a (010)-oriented PdRb2O2 surface (Immm, #71) (9.2 Å film) was studied in HSE12s, where its calculated Eg equals 1.5 eV. TcMg2O4 (Imm2, #44) was studied in r2SCAN meta-GGA, where its energy above the ground-state hull equals 0.0 meV/atom, its cohesive energy of the solid equals 5.43 eV per atom and its ρ_calc equals 4.59 g/cm3. MnBi2GeS6 (R3, #146) was studied in r2SCAN + SOC, where its MAE/V equals 0.073 MJ/m³ and its magnetocrystalline energy equals 0.10 meV per magnetic atom. Cs6Cl5 (C2/m, #12) was studied in r2SCAN+rVV10, where its number of electrons per f.u. not assigned to any atom equals 0.39. BaSiB2O6 (R-3, #148) (at 300 K) was studied in r2SCAN meta-GGA, where its 50% thermal conductivity accumulation frequency at 100 nm grain size equals 179 cm-1 and its 90% thermal conductivity accumulation frequency at 100 nm grain size equals 445 cm-1. Within r2SCAN meta-GGA, Sc2Co7 (C2/m) is found to have a Sc 3d electron count per atom (filled states) of 2.0, a band center ε_3d − EF of occupied Sc states of -2.39 eV, a Co 3d electron count per atom (filled states) of 7.8 and a band center ε_3d − EF of occupied Co states of -2.75 eV. Within r2SCAN meta-GGA, ZnCdMg2O4 (I-42m, #121) is found to have a total (electronic + ionic) dielectric constant of 7. Within r2SCAN meta-GGA, Pd4Sb (P-1) is found to have an average atomic basin volume of palladium from Bader analysis of 16.0 Å3 and an average atomic basin volume of antimony from Bader analysis of 16.5 Å3.